Computed values

Crystal; Symmetry; System; Method; Result; experiment
Sr5OSe4; I4; -; r2SCAN+rVV10; "energy above the convex hull 109 meV/atom; crystal binding energy relative to isolated atoms 4.75 eV/atom; theoretical density 4.58 g/cm³"; -
Cu2C4N2H4SI2; P-1, #2; -; r2SCAN+rVV10; "elastic constant C11 25.2 GPa; elastic constant C12 15.5 GPa; elastic constant C13 11.5 GPa; elastic constant C22 45.5 GPa; elastic constant C23 12.8 GPa; elastic constant C33 25.0 GPa"; -
Eu2BiInO7; Imma; -; r2SCAN; electron band mass 8.10 mₑ; -
FeRhO2(SO4); Fddd, #70; -; r2SCAN+U+rVV10; average volume per atom 11.5 Å³ per atom; -
LaTaN2; Pnma, #62; -; r2SCAN; "average QTAIM atomic volume of La 18.2 Å³; average QTAIM atomic volume of Ta 12.8 Å³; average QTAIM atomic volume of N 12.5 Å³"; -
CuPd2Se2; Ibam, #72; -; r2SCAN; ρ × λ (worst axis) 22.0 ×10⁻¹⁶ Ω m²; -
NbO; Pm-3m, #221; -1% axial strain in the [111] direction; LAK; calculated bandgap 0.00 eV; unstrained NbO (NaCl type, Pm-3m): band gap = 0 eV (a metal, no gap)
SrNi2Si2; Fddd; -; r2SCAN; "width of the hyperbolic region 0.00 eV; interband ε2 averaged over 800–2500 nm 34"; -